Simulation summary

Within r2SCAN+rVV10, interstitial B in HgSb2 (P-3m1) is found to have an effective volume of one added boron atom of 22.3 Å³ and a difference in total cell magnetic moment (with minus without one interstitial B atom) of 0.00 μB.